With DFT (PBEsol), we obtain for Cs2Na3Br5 (C2/m, no. 12) a volume of the conventional unit cell of 681.7 Å³ and a number of formula units Z of 2.
With r2SCAN+rVV10, we obtain for Co2PdBi (P3, no. 143) a unit cell volume of 534.7 Å³ and a number of formula units Z of 8.
Calculations on Ge3HfO8 (C2/m, no. 12) with DFT (r2SCAN) yield a cell volume V of 242.2 Å³, a number of atoms in the cell of 24 and a volume per atom of 10.09 Å³.
With DFT (r2SCAN), we obtain for URuGa2 (Cmcm, no. 63) a unit cell volume of 287.8 Å³ and a number of formula units Z of 4.